First-principles data

Calculations on Y2Ru4IrB4 (space group Fmmm) with r²SCAN yield a Fermi-level DOS projected onto Y 4d orbitals (per eV per Y atom) of 0.36, a Fermi-level DOS projected onto Ru 4d orbitals (per eV per Ru atom) of 0.84, a Fermi-level DOS projected onto Ir 5d orbitals (per eV per Ir atom) of 0.48 and a Fermi-level DOS projected onto B 2p orbitals (per eV per B atom) of 0.22.
With r²SCAN, we obtain for TiTe (space group P-6m2) a Fermi-level DOS projected onto Ti 3d orbitals (per eV per Ti atom) of 0.48, a Fermi-level DOS projected onto Te 5s orbitals (per eV per Te atom) of 0.00 and a Fermi-level DOS projected onto Te 5p orbitals (per eV per Te atom) of 0.005.
With r²SCAN, we obtain for V3AuN (space group Imma) a Fermi-level DOS projected onto V 3d orbitals (per eV per V atom) of 0.78, a Fermi-level DOS projected onto Au 5d orbitals (per eV per Au atom) of 0.095 and a Fermi-level DOS projected onto N 2p orbitals (per eV per N atom) of 0.045.
With r²SCAN, we obtain for V4FeGaC2 (space group P-6m2) a Fermi-level DOS projected onto V 3d orbitals (per eV per V atom) of 0.71, a Fermi-level DOS projected onto Fe 3d orbitals (per eV per Fe atom) of 0.56, a Fermi-level DOS projected onto Ga 4s orbitals (per eV per Ga atom) of 0.002, a Fermi-level DOS projected onto Ga 4p orbitals (per eV per Ga atom) of 0.061 and a Fermi-level DOS projected onto C 2p orbitals (per eV per C atom) of 0.042.